DFT results

Pb2SiC3 in P3m1 was studied in HSE03, where its volume of the unit cell (6 atoms) equals 94.81 Å³.
Within SG4, ZrSc2N in Immm is found to have a conventional cell volume of 142.7 Å³ and a number of atoms in the cell of 8.
Within r²SCAN, W2TaB4 in Immm is found to have a volume of the unit cell of 137.2 Å³ and a number of formula units Z of 2.
Sn2CdPb2S5 in R-3m was studied in GGA-PBEsol, where its conventional cell volume (hexagonal axes) equals 710.0 Å³ and its number of formula units Z equals 3.
Rb3KPd2As2 in Pm was studied in r2SCAN+rVV10, where its volume of the conventional unit cell equals 234.7 Å³, its number of atoms in the cell equals 8 and its volume per atom equals 29.34 Å³.
Within r²SCAN, Li2NaS9 in Imm2 is found to have a unit cell volume of 504.1 Å³ and a number of formula units Z of 2.
Within GGA-PBEsol, YMg2Sr in P4/mmm is found to have a unit cell volume of 122.0 Å³, a number of formula units Z of 1 and a volume per atom of 30.51 Å³.
HgBeGe2P4 in I-4 was studied in HISS, where its volume of the conventional unit cell equals 311.5 Å³ and its number of formula units Z equals 2.
Ni3Sr4O10 in P2_1/c was studied in r²SCAN, where its volume of the unit cell equals 415.8 Å³, its number of formula units Z equals 2 and its volume per atom equals 12.23 Å³.
Within GGA-PBEsol, hexagonal Gd2O3 in P-3m1 is found to have a volume of the unit cell (5 atoms) of 69.37 Å³.
Ni2GaS3 in Cc was studied in r2SCAN+rVV10, where its volume of the conventional unit cell equals 402.7 Å³ and its number of formula units Z equals 4.
ordered Ba1.5Sr0.5ZnAsSb in Pm was studied in MACE-MPA-0 (machine-learned potential), where its volume of the conventional unit cell (10 atoms) equals 349.9 Å³ and its volume per atom equals 34.99 Å³.
Within r²SCAN, InY4N5 in P3m1 is found to have a volume of the unit cell (80 atoms) of 1190 Å³.
AgPdK5O2 in P4/mmm was studied in r²SCAN, where its unit cell volume equals 260.9 Å³ and its number of atoms in the cell equals 9.
Within GGA-PBEsol, ZrHfN in Cmmm is found to have a unit cell volume of 184.9 Å³ and a number of atoms in the cell of 12.
antimony(III) oxide fluoride (SbOF) in P2_1 was studied in rVV10, where its cell volume V (6 atoms) equals 97.23 Å³.
Within GGA-PBEsol, HfZrTi2O8 in Pmm2 is found to have a unit-cell volume of 119.2 Å³ and a number of formula units Z of 1.
Within PBE+D3(BJ), ordered In0.75Ga0.25As0.5Sb0.5 in Pmm2 is found to have a unit cell volume of 245.5 Å³ and a number of atoms in the cell of 8.
Within r2SCAN+U, Sr2FeCrO5 in P-6m2 is found to have a volume of the unit cell (Z = 2) of 270.0 Å³ and a volume per atom of 15.00 Å³.
Within Stillinger-Weber (force field), ordered Zn0.25Hg0.75S0.5Te0.5 in P3m1 is found to have a unit cell volume (8 atoms) of 222.0 Å³ and a volume per atom of 27.75 Å³.
Within r²SCAN, zirconium(IV) silicate (ZrSiO4) in P-4m2 is found to have a conventional cell volume (6 atoms) of 62.03 Å³.
Within GGA-PBE, HfNbCN in P4/mmm is found to have a volume of the unit cell of 46.39 Å³, a number of formula units Z of 1 and a volume per atom of 11.60 Å³.
Within r²SCAN, cadmium metaphosphate (CdP2O6) in I-4 is found to have a cell volume of 672.1 Å³, a number of atoms in the cell of 36 and a volume per atom of 18.67 Å³.
PtYSi in Pnma was studied in r²SCAN, where its conventional cell volume equals 223.4 Å³ and its number of formula units Z equals 4.
NbCo3Zn2 in P4/mmm was studied in PET-OMat-S (machine-learned potential), where its cell volume V (Z = 1) equals 76.88 Å³.
HgCuPt2 in Fm-3m was studied in GGA-PBEsol, where its cell volume V (Z = 4) equals 246.3 Å³.
Within r²SCAN, TmScO3 in Pnma is found to have a conventional cell volume of 238.2 Å³, a number of atoms in the cell of 20 and a volume per atom of 11.91 Å³.
Ag6CuSb2 in P-62m was studied in SG4, where its volume of the unit cell equals 169.1 Å³ and its number of atoms in the cell equals 9.
Within PET-OMat-S+D3(BJ) (machine-learned potential), rhombohedral diantimony triselenide is found to have a conventional cell volume (hexagonal axes, Z = 3) of 396.9 Å³ and a volume per atom of 26.46 Å³.
Fe4ZnC in C2/c was studied in r²SCAN, where its cell volume V (Z = 4) equals 263.5 Å³ and its volume per atom equals 10.98 Å³.
Within LDA, CoRu2Ta in P4/mmm is found to have a unit cell volume (Z = 1) of 52.86 Å³.
BaMg2AgZn in I4mm was studied in r2SCAN+SOC, where its unit cell volume (Z = 2) equals 262.8 Å³.